Computed values

Compound, Space group, Theory, Remark, Softest phonon mode frequency (negative if unstable) [1/cm], Phonon cut-off frequency ν_max [1/cm], Highest LO phonon frequency at Γ [1/cm]
Rb2BaU2O7, "I4/mmm, #139", r2SCAN+U, has imaginary modes, -29, 776, 708